At the HSE06 hybrid DFT level, Lu2MgSiO6 (I4/m) shows a calculated lowest direct band-gap energy E_dir of 5.681 eV.
At the HSE06 hybrid DFT level, electrons as charge carriers in hexagonal ErH3 shows a thermopower S with 1e+18 carriers/cm³ at 600 K of -14 μV K⁻¹, a thermopower S with 1e+19 carriers/cm³ at 600 K of -190 μV K⁻¹ and a thermopower S with 1e+20 carriers/cm³ at 600 K of -104 μV K⁻¹.
According to MACE-MPA-0 (machine-learned potential), CoWSc (Imma) has a lowest Γ-point phonon frequency excluding acoustic modes (imaginary reported as negative) of 66.64 cm⁻¹.
According to r²SCAN+rVV10 with HSE06 band edges, rhombohedral LaCuO2(01-12) with a hexagonal MgTe(10-10) overlayer has a hole barrier from MgTe into LaCuO2 of 0.53 eV and an electron barrier from LaCuO2 into MgTe of -0.17 eV.
At the r²SCAN shifted to the HSE06 gap level, ScY3O6 (Cmc21) shows a refractive index n (λ → ∞) of 1.95, a high-frequency dielectric constant ε∞ of 3.80, a refractive index n (λ = 589 nm) of 1.98, a birefringence Δn at long wavelengths of 0.043, a birefringence at 589 nm of 0.047 and an Abbe number Vd of 43.
According to r2SCAN meta-GGA, bowieite (Rh2S3) has a bulk modulus B0 of 161 GPa.
At the r²SCAN+U shifted to the HSE06 gap level, PbCu2MnCl6 (R-3) shows a real part of the refractive index at 589 nm with the electric field perpendicular to c of 2.04 and a refractive index along the c axis at 589 nm of 1.93.
At the r2SCAN meta-GGA level, Zn3Cu8Ni (Pm) shows an E_f of -0.06 eV atom⁻¹.
At the PBEsol+DMFT level, TiNi5As (P4/mmm) shows a largest local d moment surviving at long times in the paramagnet of 0.050 μB and a maximum instantaneous local moment of a d shell of 1.601 μB.
At the r2SCAN meta-GGA level, Pt2RhNi3 (Cmmm) shows a modulus of rigidity (G) of 97 GPa and an E-modulus of 257 GPa.
According to r²SCAN+rVV10, a (011) slab of Al4GaSb5 (Imm2) (terminated by a half layer of Ga over Sb) has an average surface formation energy of 0.99 J m⁻² and a half the trace of the mean surface stress tensor (tensile positive) of 0.8 N/m.
According to HSE06 + SOC, valence-band holes in Ag2SrO2 (I41/amd) has a thermopower S with 1e+18 carriers/cm³ at 900 K of 777 μV K⁻¹, a thermopower S with 1e+19 carriers/cm³ at 900 K of 578 μV K⁻¹, a thermopower S with 1e+20 carriers/cm³ at 900 K of 381 μV K⁻¹ and a thermopower S with 1e+21 carriers/cm³ at 900 K of 194 μV K⁻¹.
At the r²SCAN shifted to the HSE06 gap + SOC level, Bi2SrBa2 (Ibam) shows a refractive index na at 589 nm of 3.67, an index of refraction for b-polarized light (589 nm) of 3.15 and a refractive index along the c axis at 589 nm of 3.19.
According to r²SCAN and r²SCAN+rVV10, AsS5F (P1) has an ε(0) of 6.3.
At the r2SCAN meta-GGA level, ZnAu2MgSr2 (Ibam) shows an elastic tensor component C44 of 22.3 GPa, an elastic tensor component C55 of 16.8 GPa and an elastic tensor component C66 of 22.2 GPa.
According to PBEsol+DMFT, a (100)-oriented film of Ni3Fe7 (about 13 Å thick ({110} on the underlying cubic axes)) has a calculated E_gap of 0.00 eV.
At the r2SCAN meta-GGA level, Mg5YLa6 (Cmmm) shows an interband contribution to ε2 at 0.5 eV of 71, an interband contribution to ε2 at 0.75 eV of 46, an interband contribution to ε2 at 1 eV of 36, an interband contribution to ε2 at 1.25 eV of 35, an interband contribution to ε2 at 1.5 eV of 29 and an interband contribution to ε2 at 2 eV of 17.
At the r2SCAN meta-GGA level, IrSnO4 (Cmmm) shows a bulk modulus B0 of 237 GPa.
According to PET-OMAD-S (machine-learned potential), LaCu4Ga (Cmmm) has a lowest Γ-point phonon frequency excluding acoustic modes (imaginary reported as negative) of 48.89 cm⁻¹.
According to r²SCAN+rVV10, Th2CeSr3P6 (C2/m) has an E_hull of 1 meV/atom, an energy of cohesion of 5.26 eV atom⁻¹, a theoretical density of 5.37 g/cm^3 and an energy of formation including the spin-orbit interaction of -1.587 eV atom⁻¹.
According to r2SCAN meta-GGA, Al2Ba3Ge2 (C2/m) has a 450 nm reflectance of 43 %, a 550 nm reflectance of 40 %, a 633 nm reflectance of 40 % and a 650 nm reflectance of 39 %.
Measurements on GaN (P63mc) find a thermal conductivity of 2 W/(cm K), or 200 W/(m K) (single crystal, 1e+18 carriers per cm³, in the basal plane, 298 K, n-type, laser flash) and a thermal conductivity of 225 W/(m K) (wurtzite, along c, low defect density, natural isotopes). According to r2SCAN meta-GGA, wurtzite GaN (P63mc) (at 300 K) has a lattice thermal conductivity along the a axis of 230 W/m·K, a lattice thermal conductivity κl in the b direction of 230 W/m·K and a LTC along the c-axis of 230 W/m·K.
According to r2SCAN meta-GGA, Gd2CF2 (P-3m1) has an E_hull of 0.0 meV/atom, an energy of cohesion of 6.07 eV atom⁻¹ and a theoretical density of 7.84 g/cm^3.
At the PBEsol+DMFT at 600 K with a fixed double counting, paramagnetic level, Zn2Cr3N (P4132) (double counting: fixed, bands: pbesol, kelvin: 600) shows a DMFT bandgap Eg in the PM phase of 0.0 eV, a DMFT mass renormalization of 1.92, a linear specific-heat coefficient γ (DMFT, per f.u.) of 24.5 mJ/(mol K²), a maximum persistent local magnetic moment along one axis in the paramagnetic state (DMFT) of 0.90 μB and a largest instantaneous local magnetic moment along one axis from DMFT of 2.20 μB.
According to r²SCAN+U, Mo7Sm7O30 (P-1) (remark: 4f moments left out; the magnetic order is undecided) has a maximum magnetic moment on an individual atom of 1.81 μB, a magnetization of 0.06 T and a ferromagnetic stabilization energy relative to the lowest competing magnetic order of 0.0 meV per magnetic atom.
At the r2SCAN meta-GGA level, Al/Ti site exchange in AlTiAu2 (Fm-3m) (charge: 0) shows a ΔE for site exchange of a nearby atom pair of 0.58 eV.
According to r²SCAN+rVV10, Co3Sr2 (P-3m1) has a highest spin moment in any atom-centred sphere of 1.81 μB.
According to r²SCAN + SOC, C14H14CdN4S2 (P21/c) has an energy separation of the spin-split valence bands of 0.00 meV, a valence-band spin-splitting coefficient α of 0.00 eV Å, a spin-splitting energy ΔE (CB) of 0.00 meV and a spin-splitting coefficient αCB of 0.00 eV Å.
According to r²SCAN+rVV10, HgGeMoBr6 (P-1) has a calculated E_gap of 2.02 eV.
According to r²SCAN+rVV10, Pu3PaNa3Te8 (R-3m) has an E_hull of 9 meV/atom, an energy of cohesion of 4.05 eV atom⁻¹, a theoretical density of 6.63 g/cm^3 and an energy of formation including the spin-orbit interaction of -1.271 eV atom⁻¹.
At the HSE06+D3 level, Ga4CdSb4Se (R3m) shows a calculated E_gap of 0.95 eV.
According to r2SCAN meta-GGA, GaCu2Mg2 (Immm) has a ρλ along the worst axis of 18.3 ×10⁻¹⁶ Ω m².